Simulation summary

When palladium(II) hexafluoroantimonate in P$\bar{1}$, No. 2 is calculated with r2SCAN with spin–orbit coupling (remark: The undoped crystal's own electrons and holes change the coefficient by 10 μV/K or more up to 10¹⁹ per cm³ at 600 K and up to 10²⁰ at 900 K, and the second set's often at heavier doping and lower temperature too. Those values, of which some even have their sign reversed, hang on the gap, and on giving electrons and holes the same relaxation time. r2SCAN usually makes a gap too narrow. HSE06 gives these bands a gap of 2.87 eV; The holes are so heavy that they may hop rather than move in bands, which the calculation assumes), the undoped Seebeck coefficient at 600 K is -527 μV K⁻¹ and the undoped Seebeck coefficient at 900 K is -392 μV K⁻¹.
We ran r2SCAN with spin–orbit coupling on BiScSe$_3$ in P2$_1$/m, No. 11 (remark: The undoped crystal's own electrons and holes change the coefficient by 10 μV/K or more up to 10¹⁸ per cm³ at 600 K and up to 10¹⁹ at 900 K, and the second set's often at heavier doping and lower temperature too. Those values hang on the gap, and on giving electrons and holes the same relaxation time. r2SCAN usually makes a gap too narrow. HSE06 gives these bands a gap of 0.84 eV) and found that its S (undoped, highest-σ direction, 300 K) is 117 μV K⁻¹, its S (undoped, highest-σ direction, 600 K) is 18 μV K⁻¹, its S (undoped, highest-σ direction, 900 K) is -27 μV K⁻¹, its undoped Seebeck coefficient along the second-best conducting direction at room temperature is -475 μV K⁻¹, its undoped Seebeck coefficient along the second-best conducting direction at 600 K is -168 μV K⁻¹ and its undoped Seebeck coefficient along the second-best conducting direction at 900 K is -88 μV K⁻¹.